## MgMn<sub>2</sub>O<sub>4</sub> [Imma, no. 74]
r2SCAN+U results
vibrational entropy (50 K): 3.5 J/(mol K)
vibrational entropy (100 K): 18.2 J/(mol K)
vibrational entropy (200 K): 63.7 J/(mol K)
vibrational entropy (298 K): 108.5 J/(mol K)
vibrational entropy (600 K): 212.1 J/(mol K)
vibrational entropy (1000 K): 296.8 J/(mol K)

## Ti2MnPt [P4/mmm]
r²SCAN results
energy above hull: 64 meV/atom
cohesive energy: 5.13 eV/atom
states at Fermi level: 0.84 per eV per atom
unenhanced Sommerfeld coefficient: 7.92 mJ/(mol K²)
density: 9.44 g/cm³
formation energy with spin-orbit coupling: -0.564 eV/atom